First-principles data

According to HSE06 hybrid DFT, rhombohedral AgAu₃S₂ (R-3m) has a clamped-ion dielectric permittivity ε(∞) of 7.13, an index of refraction (n) of 2.67, a Δn of 0.308, a sub-gap reflectivity R of 0.207 and an optical polarizability of 21.8 Å³ per formula unit.

At the r2SCAN meta-GGA level, weberite-type Ho₃TaO₇ shows a frequency of the highest phonon mode of 900 cm-1, a frequency of the highest longitudinal optical (LO) mode at the Γ point of 900 cm-1, an arithmetic mean of the phonon frequencies of 328 cm-1, a first-moment Debye temperature of 630 K, a widest gap in the phonon density of states of 50 cm-1 and a zero-point energy correction of 61.1 meV atom⁻¹.

According to r2SCAN meta-GGA, tetragonal PuRh₂Si₂ (I4/mmm) has a computed E_g (with SOC) of 0.00 eV.

At the r2SCAN meta-GGA level, a (010)-oriented monoclinic LiFePb₂O₆ surface (C2/c) (7.9 Å film) (remark: not the ground state) shows a surface energy per unit area of 0.93 J/m^2.